Simulation summary

formula & space group & method & result \\
\hline
Nb$_{2}$O$_{4}$(TeO$_{3}$) & P2$_{1}$2$_{1}$2$_{1}$ & r²SCAN+D4 & total spin moment per formula unit 0.00 μB \\
MnTa$_{3}$S$_{6}$ & P6$_{3}$22 & r²SCAN+rVV10 & magnetic moment 4.33 μB per formula unit \\
Li$_{4}$Au & I4/m & r²SCAN+rVV10 & total magnetic moment 0.00 μB per formula unit \\
CaIrO3-type MgGeO$_{3}$ & - & DFT-r2SCAN & total spin moment per formula unit 0.00 μB \\